Compound & Space group & Theory & Result \\
\hline
KNd2CuS4 & Cmcm & r²SCAN & m*$_{DOS}$ (electrons) 0.88 m_e; conduction-band effective DOS at 300 K 2.1e+19 per cm³; energy difference between the first and second conduction bands 0.00 eV; effective mass of a hole (m*$_{h}$) 1.3 m_e; effective hole mass for density of states calculations 1.6 m_e; VB effective density of states at 300 K 5e+19 per cm³ \\
AlBaO$_{5}$U & C2/c, No. 15 & r2SCAN+U & m*$_{DOS}$ (electrons) 11 m_e; conduction-band effective DOS at 300 K 9.1e+20 per cm³; energy of the next same-spin conduction band above the lowest conduction band 0.07 eV; effective hole mass for density of states calculations 38 m_e; VB effective density of states at 300 K 5.9e+21 per cm³; separation of the two highest valence bands in the VBM spin channel 1.21 eV \\
EuO$_{8}$Sr$_{2}$V$_{2}$ & R-3m, No. 166 & r²SCAN & m*$_{DOS}$ (electrons) 2.6 m_e; conduction-band effective DOS at 300 K 1e+20 per cm³; energy of the next same-spin conduction band above the lowest conduction band 0.28 eV; absolute energy difference between the majority- and minority-spin conduction band edges 0.15 eV; effective hole mass for density of states calculations 41 m_e; VB effective density of states at 300 K 6.7e+21 per cm³ \\
HfLi$_{4}$O$_{6}$Pt & C2, No. 5 & r²SCAN & m*$_{DOS}$ (electrons) 5.1 m_e; conduction-band effective DOS at 300 K 2.9e+20 per cm³; energy difference between the first and second conduction bands 0.17 eV; effective mass of a hole (m*$_{h}$) 3.3 m_e; effective hole mass for density of states calculations 4.5 m_e; VB effective density of states at 300 K 2.4e+20 per cm³ \\
germanium dioxide & I-42d, No. 122 & r²SCAN & m*$_{DOS}$ (electrons) 0.49 m_e; conduction-band effective DOS at 300 K 8.6e+18 per cm³; energy difference between the first and second conduction bands 4.42 eV; effective mass of a hole (m*$_{h}$) 5.3 m_e; effective hole mass for density of states calculations 14 m_e; VB effective density of states at 300 K 1.3e+21 per cm³ \\
potassium tantalate & Pm-3m, No. 221 & r²SCAN & m*$_{DOS}$ (electrons) 1.5 m_e; conduction-band effective DOS at 300 K 4.6e+19 per cm³; energy difference between the first and second conduction bands 0.00 eV; effective mass of a hole (m*$_{h}$) 2.0 m_e; effective hole mass for density of states calculations 7.2 m_e; VB effective density of states at 300 K 4.9e+20 per cm³ \\
ClMoO$_{5}$PRb & P4/nmm, No. 129 & r2SCAN+U & m*$_{DOS}$ (electrons) 10 m_e; conduction-band effective DOS at 300 K 8.4e+20 per cm³; energy of the next same-spin conduction band above the lowest conduction band 0.00 eV; effective mass of a hole (m*$_{h}$) 6.6 m_e; effective hole mass for density of states calculations 7.6 m_e; VB effective density of states at 300 K 5.3e+20 per cm³ \\
C$_{15}$H$_{16}$N$_{2}$O$_{4}$ & P-1, No. 2 & r2SCAN+rVV10 & m*$_{DOS}$ (electrons) 4.2 m_e; conduction-band effective DOS at 300 K 2.2e+20 per cm³; energy difference between the first and second conduction bands 0.03 eV; effective mass of a hole (m*$_{h}$) 6.0 m_e; effective hole mass for density of states calculations 6.3 m_e; VB effective density of states at 300 K 4e+20 per cm³ \\
F$_{6}$NiTl$_{2}$V & Fm-3m, No. 225 & r2SCAN+U & m*$_{DOS}$ (electrons) 1.2 m_e; conduction-band effective DOS at 300 K 3.3e+19 per cm³; energy of the next same-spin conduction band above the lowest conduction band 0.19 eV; absolute energy difference between the majority- and minority-spin conduction band edges 0.23 eV; effective hole mass for density of states calculations 37 m_e; VB effective density of states at 300 K 5.6e+21 per cm³ \\
C$_{12}$H$_{20}$S$_{6}$ & I4$_{1}$/a, No. 88 & r2SCAN+rVV10 & m*$_{DOS}$ (electrons) 8.2 m_e; conduction-band effective DOS at 300 K 5.9e+20 per cm³; energy difference between the first and second conduction bands 0.00 eV; effective mass of a hole (m*$_{h}$) 4.2 m_e; effective hole mass for density of states calculations 5.9 m_e; VB effective density of states at 300 K 3.6e+20 per cm³ \\
Cu$_{3}$Gd$_{3}$Sb$_{4}$ & I-43d, No. 220 & r²SCAN & m*$_{DOS}$ (electrons) 0.23 m_e; conduction-band effective DOS at 300 K 2.8e+18 per cm³; energy of the next same-spin conduction band above the lowest conduction band 0.00 eV; absolute energy difference between the majority- and minority-spin conduction band edges 0.08 eV; effective mass of a hole (m*$_{h}$) 0.64 m_e; effective hole mass for density of states calculations 1.2 m_e \\
Li$_{2}$O$_{7}$P$_{2}$Pd & Imma, No. 74 & r²SCAN & m*$_{DOS}$ (electrons) 6.7 m_e; conduction-band effective DOS at 300 K 4.4e+20 per cm³; energy difference between the first and second conduction bands 0.24 eV; effective mass of a hole (m*$_{h}$) 1.3 m_e; effective hole mass for density of states calculations 7.3 m_e; VB effective density of states at 300 K 4.9e+20 per cm³ \\
Pb5V3O12F & P63/m & r²SCAN & m*$_{DOS}$ (electrons) 4.1 m_e; conduction-band effective DOS at 300 K 2.1e+20 per cm³; energy difference between the first and second conduction bands 0.10 eV; effective mass of a hole (m*$_{h}$) 5.0 m_e; effective hole mass for density of states calculations 9.4 m_e; VB effective density of states at 300 K 7.2e+20 per cm³ \\
Bi$_{2}$CrO$_{6}$Tl & R3, No. 146 & r2SCAN+U & m*$_{DOS}$ (electrons) 0.96 m_e; conduction-band effective DOS at 300 K 2.4e+19 per cm³; energy of the next same-spin conduction band above the lowest conduction band 1.74 eV; absolute energy difference between the majority- and minority-spin conduction band edges 0.29 eV; effective mass of a hole (m*$_{h}$) 3.0 m_e; effective hole mass for density of states calculations 4.6 m_e \\
CsO$_{5}$PTe & P-1, No. 2 & r²SCAN & m*$_{DOS}$ (electrons) 3.5 m_e; conduction-band effective DOS at 300 K 1.6e+20 per cm³; energy difference between the first and second conduction bands 0.44 eV; effective mass of a hole (m*$_{h}$) 3.1 m_e; effective hole mass for density of states calculations 5.3 m_e; VB effective density of states at 300 K 3e+20 per cm³ \\
C$_{24}$H$_{48}$N$_{2}$O$_{2}$ & P-1, No. 2 & r2SCAN+rVV10 & m*$_{DOS}$ (electrons) 2.9 m_e; conduction-band effective DOS at 300 K 1.2e+20 per cm³; energy difference between the first and second conduction bands 0.04 eV; effective hole mass for density of states calculations 15 m_e; VB effective density of states at 300 K 1.5e+21 per cm³; energy separation between the two highest valence bands 0.42 eV \\
BeH$_{3}$K & P2$_{1}$/c, No. 14 & r²SCAN & m*$_{DOS}$ (electrons) 1.4 m_e; conduction-band effective DOS at 300 K 4.1e+19 per cm³; energy difference between the first and second conduction bands 0.08 eV; effective mass of a hole (m*$_{h}$) 1.2 m_e; effective hole mass for density of states calculations 1.3 m_e; VB effective density of states at 300 K 3.6e+19 per cm³ \\
NdRbSSe & R3m, No. 160 & r2SCAN+rVV10 & m*$_{DOS}$ (electrons) 1.4 m_e; conduction-band effective DOS at 300 K 4e+19 per cm³; energy difference between the first and second conduction bands 2.35 eV; effective mass of a hole (m*$_{h}$) 0.85 m_e; effective hole mass for density of states calculations 1.7 m_e; VB effective density of states at 300 K 5.4e+19 per cm³ \\
CdO$_{6}$PoRa$_{2}$ & Fm-3m, No. 225 & r²SCAN & m*$_{DOS}$ (electrons) 0.14 m_e; conduction-band effective DOS at 300 K 1.2e+18 per cm³; effective mass of a hole (m*$_{h}$) 1.7 m_e; effective hole mass for density of states calculations 13 m_e; VB effective density of states at 300 K 1.1e+21 per cm³; energy separation between the two highest valence bands 0.00 eV \\
C$_{11}$H$_{16}$Cl$_{2}$HgN$_{4}$ & P-1, No. 2 & r2SCAN+rVV10 & m*$_{DOS}$ (electrons) 3.1 m_e; conduction-band effective DOS at 300 K 1.4e+20 per cm³; energy difference between the first and second conduction bands 0.12 eV; effective mass of a hole (m*$_{h}$) 23 m_e; effective hole mass for density of states calculations 13 m_e; VB effective density of states at 300 K 1.1e+21 per cm³ \\
Cs$_{2}$Cu$_{2}$Se$_{4}$Zr & C222, No. 21 & r2SCAN+rVV10 & m*$_{DOS}$ (electrons) 0.66 m_e; conduction-band effective DOS at 300 K 1.4e+19 per cm³; energy difference between the first and second conduction bands 0.45 eV; effective mass of a hole (m*$_{h}$) 3.1 m_e; effective hole mass for density of states calculations 5.4 m_e; VB effective density of states at 300 K 3.1e+20 per cm³ \\
EuHI & P4/nmm, No. 129 & r2SCAN+rVV10 & m*$_{DOS}$ (electrons) 0.54 m_e; conduction-band effective DOS at 300 K 1e+19 per cm³; energy of the next same-spin conduction band above the lowest conduction band 0.00 eV; absolute energy difference between the majority- and minority-spin conduction band edges 0.44 eV; effective mass of a hole (m*$_{h}$) 30 m_e; effective hole mass for density of states calculations 29 m_e \\
KYP2O7 & Cmcm & r²SCAN & m*$_{DOS}$ (electrons) 0.52 m_e; conduction-band effective DOS at 300 K 9.4e+18 per cm³; energy difference between the first and second conduction bands 0.76 eV; effective mass of a hole (m*$_{h}$) 3.5 m_e; effective hole mass for density of states calculations 4.1 m_e; VB effective density of states at 300 K 2.1e+20 per cm³ \\
C2H8CoMoN2O4 & P21/c & r2SCAN+rVV10 & m*$_{DOS}$ (electrons) 14 m_e; conduction-band effective DOS at 300 K 1.3e+21 per cm³; energy of the next same-spin conduction band above the lowest conduction band 0.00 eV; absolute energy difference between the majority- and minority-spin conduction band edges 0.70 eV; effective mass of a hole (m*$_{h}$) 15 m_e; hole effective mass parallel to the layers 10 m_e \\
CaGeO$_{4}$Zn & Cmcm, No. 63 & r²SCAN & m*$_{DOS}$ (electrons) 0.36 m_e; conduction-band effective DOS at 300 K 5.3e+18 per cm³; energy difference between the first and second conduction bands 3.07 eV; effective mass of a hole (m*$_{h}$) 2.9 m_e; effective hole mass for density of states calculations 6.8 m_e; VB effective density of states at 300 K 4.4e+20 per cm³ \\
Ba$_{2}$InO$_{6}$Os & Fm-3m, No. 225 & r²SCAN & m*$_{DOS}$ (electrons) 3.0 m_e; conduction-band effective DOS at 300 K 1.3e+20 per cm³; energy of the next same-spin conduction band above the lowest conduction band 0.22 eV; effective mass of a hole (m*$_{h}$) 2.0 m_e; effective hole mass for density of states calculations 3.1 m_e; VB effective density of states at 300 K 1.4e+20 per cm³ \\
Cs$_{2}$HoNdO$_{4}$ & P-3m1, No. 164 & r²SCAN & m*$_{DOS}$ (electrons) 1.2 m_e; conduction-band effective DOS at 300 K 3.3e+19 per cm³; energy difference between the first and second conduction bands 0.41 eV \\
CoGaO$_{5}$Sr$_{2}$ & Cmc2$_{1}$, No. 36 & r2SCAN+U & m*$_{DOS}$ (electrons) 20 m_e; conduction-band effective DOS at 300 K 2.2e+21 per cm³; energy of the next same-spin conduction band above the lowest conduction band 0.00 eV; effective mass of a hole (m*$_{h}$) 5.5 m_e; effective hole mass for density of states calculations 7.8 m_e; VB effective density of states at 300 K 5.5e+20 per cm³ \\
ILuO$_{4}$Sb$_{2}$ & P4/mmm, No. 123 & r²SCAN & m*$_{DOS}$ (electrons) 0.23 m_e; conduction-band effective DOS at 300 K 2.7e+18 per cm³; energy difference between the first and second conduction bands 1.70 eV; effective mass of a hole (m*$_{h}$) 0.63 m_e; effective hole mass for density of states calculations 2.9 m_e; VB effective density of states at 300 K 1.2e+20 per cm³ \\
BiGeInO$_{5}$ & C2/c, No. 15 & r²SCAN & m*$_{DOS}$ (electrons) 2.6 m_e; conduction-band effective DOS at 300 K 1e+20 per cm³; energy difference between the first and second conduction bands 1.05 eV; effective mass of a hole (m*$_{h}$) 2.7 m_e; effective hole mass for density of states calculations 7.1 m_e; VB effective density of states at 300 K 4.7e+20 per cm³ \\
AgCs$_{2}$I$_{3}$ & Pnma, No. 62 & r2SCAN+rVV10 & m*$_{DOS}$ (electrons) 0.37 m_e; conduction-band effective DOS at 300 K 5.7e+18 per cm³; energy difference between the first and second conduction bands 0.36 eV; effective mass of a hole (m*$_{h}$) 2.8 m_e; effective hole mass for density of states calculations 2.4 m_e; VB effective density of states at 300 K 9e+19 per cm³ \\
K2EuMgSb2 & Pmc21 & r2SCAN+rVV10 & m*$_{DOS}$ (electrons) 0.39 m_e; conduction-band effective DOS at 300 K 6.2e+18 per cm³; energy of the next same-spin conduction band above the lowest conduction band 0.45 eV; absolute energy difference between the majority- and minority-spin conduction band edges 0.06 eV; effective mass of a hole (m*$_{h}$) 4.5 m_e; effective hole mass for density of states calculations 3.6 m_e \\